crystal	symmetry	case	functional	result
lithium aluminum ditelluride	I-42d	Va_Al, in the growth limit that most favours this defect	r2SCAN+rVV10 with HSE06 band edges	defect formation enthalpy with the Fermi energy at midgap 1.72 eV
LiMg3SnB4H	P3m1	-	r2SCAN	density ρ 3.35 g/cm^3; E_coh 3.86 eV atom⁻¹; total DOS at the Fermi energy 0.19 per eV per atom
Bi2OSe2	Cmc21	holes	HSE06 + SOC	maximum S²σ/τ at 300 K for abs(S) ≥ 100 μV/K 5.7 ×10¹⁰ W/(m K² s); maximum S²σ/τ at 600 K for abs(S) ≥ 100 μV/K 19 ×10¹⁰ W/(m K² s)
potassium thallium uranium telluride KTl2UTe4	P2/m	-	r2SCAN+rVV10	magnetization 0.076 T; spin polarization at the Fermi level -8 %